DFT results

PET-MAD-S 1.6 (machine-learned potential) run on tetragonal H2HfTe (P4/mmm) finished: volume of the unit cell = 84.42 Å³, number of atoms in the cell = 4
r2SCAN meta-GGA run on cubic MgRhScZn (F-43m) finished: volume of the unit cell = 264.6 Å³, number of formula units Z = 4, volume per atom = 16.54 Å³
DFT (PBE) run on ScAuGa (P63mc) finished: volume of the unit cell = 111.8 Å³, number of atoms in the cell = 6
SCAN+rVV10 run on trigonal LiSe2Zr (P-3m1) finished: volume of the unit cell = 79.53 Å³, number of formula units Z = 1
PET-OMat-S (machine-learned potential) run on monoclinic Ge3Se2Sn3Te4 (Cm) finished: volume of the unit cell = 703.8 Å³, number of formula units Z = 2
r2SCAN meta-GGA run on NaSi2BO6 (C2) finished: volume of the unit cell = 348.0 Å³, number of formula units Z = 4
optB88-vdW run on cubic PdTa3 (Pm-3n) finished: volume of the unit cell = 139.6 Å³, number of atoms in the cell = 8, volume per atom = 17.45 Å³
PET-OMat-S (machine-learned potential) run on hexagonal N3Ta2V (P-6) finished: volume of the unit cell = 65.00 Å³, number of formula units Z = 1, volume per atom = 10.83 Å³
DFT-LDA run on SrSiAs2 (I-42d) finished: volume of the unit cell = 385.6 Å³, number of atoms in the cell = 16
rev-vdW-DF2 run on ZnGa2S4 (P-3m1) finished: volume of the unit cell (14 atoms) = 288.1 Å³, volume per atom = 20.58 Å³
MACE-MPA-0 (machine-learned potential) run on trigonal AgCoCu (P3m1) (remark: not the ground state) finished: volume of the unit cell (Z = 1) = 41.50 Å³, volume per atom = 13.83 Å³
DFT (PBE) run on GaSc3O6 (R-3) finished: volume of the unit cell (hexagonal axes, Z = 3) = 360.8 Å³
PET-OMat-S (machine-learned potential) run on Ru2PdNiSi8 (P2/m) finished: volume of the unit cell = 180.1 Å³, number of formula units Z = 1
r²SCAN+rVV10 run on rhombohedral ordered Ga0.5Al0.5Bi (R3m) finished: volume of the unit cell (hexagonal axes) = 380.6 Å³, number of atoms in the cell = 12
HSE06+D3(BJ) run on trigonal S7Se3Sn3Ti2 (P3m1) finished: volume of the unit cell (15 atoms) = 317.8 Å³, volume per atom = 21.19 Å³
r2SCAN meta-GGA run on tetragonal ordered Ba0.75Sr0.25RhCoSn2 (I4mm) finished: volume of the unit cell (40 atoms) = 881.7 Å³
r2SCAN meta-GGA run on monoclinic HgSnTe4Zn2 (C2/m) finished: volume of the unit cell = 426.6 Å³, number of atoms in the cell = 16, volume per atom = 26.66 Å³
MACE-MPA-0 (machine-learned potential) run on AlGaCO (R3m) finished: volume of the unit cell (hexagonal axes) = 147.6 Å³, number of atoms in the cell = 12
r2SCAN meta-GGA run on cubic Pd3Sb4Th3 (I-43d) finished: volume of the unit cell (Z = 4) = 974.8 Å³, volume per atom = 24.37 Å³
r2SCAN meta-GGA run on monoclinic ordered NaAuSe0.5S2.5 (C2) finished: volume of the unit cell (20 atoms) = 484.9 Å³
DFT (PBE) run on monoclinic GeN8Si2Sn3 (Pm) finished: volume of the unit cell = 199.6 Å³, number of formula units Z = 1, volume per atom = 14.26 Å³
r2SCAN meta-GGA run on FeTi2O5 (C2/c) finished: volume of the unit cell (Z = 4) = 338.9 Å³
SevenNet-0 (machine-learned potential) run on tetragonal Ge2Pd2Sr (I4/mmm) finished: volume of the unit cell = 204.9 Å³, number of atoms in the cell = 10, volume per atom = 20.49 Å³
DFT-LDA run on tetragonal Ir2Nb (I4/mmm) finished: volume of the unit cell (6 atoms) = 91.42 Å³
r²SCAN+U run on monoclinic Cl5Li2Mn (Cm) finished: volume of the unit cell (Z = 2) = 374.1 Å³
r²SCAN+rVV10 run on monoclinic AlBiF4Se2 (P21) finished: volume of the unit cell = 277.6 Å³, number of formula units Z = 2
DFT (PBEsol) run on tetragonal NaPoSe2 (I41/amd) finished: volume of the unit cell (Z = 4) = 424.3 Å³
DFT (PBEsol) run on orthorhombic ordered Hf0.25Zr0.5Ti0.25S2 (C222) finished: volume of the unit cell (24 atoms) = 525.6 Å³
r²SCAN+rVV10 run on tetragonal SbTe3 (P4/mmm) finished: volume of the unit cell = 125.3 Å³, number of formula units Z = 1
r²SCAN+rVV10 run on monoclinic C14H12Br2CoO6 (C2/c) finished: volume of the unit cell (140 atoms) = 1501 Å³, volume per atom = 10.72 Å³
r2SCAN meta-GGA run on orthorhombic HfMoRu (Cmcm) finished: volume of the unit cell (Z = 8) = 407.8 Å³, volume per atom = 16.99 Å³
r2SCAN meta-GGA run on rhombohedral ordered Hf0.75Ti0.25C (R-3m) finished: volume of the unit cell (hexagonal axes, 24 atoms) = 286.1 Å³